Fr3Rb(TeO3)2 (P-3m1) by r2SCAN+rVV10 -> electric field gradient V_zz at Rb -2.36 ×10²¹ V/m², electric field gradient asymmetry η at the rubidium nucleus 0.00, abs(C_Q) for Rb 7.61 MHz, position of the highest-frequency peak in the rubidium NQR spectrum 3.80 MHz, electric field gradient V_zz at Te -36.9 ×10²¹ V/m², electric field gradient asymmetry η at the tellurium nucleus 0.00